Q: What does r2SCAN linear response give for low-temperature phase manganese bismuth (P63/mmc) (transition: Curie)?
A: The mean-field T_C from linear-response exchange parameters is 756 K, the Weiss constant θ from linear-response J_ij is 756 K and the linear-response magnon bandwidth W is 171 meV.